O vacancy in Sr2CuGaO3S [P4/nmm] (site 4f at 0.75 0.25 0.29) was studied in r2SCAN with HSE06 band edges (remark: further charges may be stable), where its (+2/+1) double donor level above the valence band equals 0.94 eV, its (+2/+1) double donor level below the conduction band equals 1.13 eV, its (+1/0) donor level above the valence band equals 1.01 eV and its (+1/0) donor level below the conduction band equals 1.05 eV.